{"formula": "trigonal InAlRuO6", "sg": "P-31c, #163", "xc": "DFT (r2SCAN)", "ħω_p [eV]": 1.37, "r.m.s. Fermi speed [×10⁵ m/s]": 1.60, "resistivity–mean free path product (ρλ) [×10⁻¹⁶ Ω m²]": 43.9, "smallest intraband plasma frequency [eV]": 1.22, "highest plasma frequency ωp in any direction [eV]": 1.63, "ρλ product along the best axis [×10⁻¹⁶ Ω m²]": 33.5}
{"formula": "La3ZnAlS7", "sg": "P63", "case": "at 300 K", "xc": "DFT (r2SCAN)", "size of cubic forces relative to harmonic forces in per cent for classical thermal motion": 18, "percent of heat-carrying phonon scattering due to four-phonon processes": 7, "wave-like tunneling share of κL in percent": 11}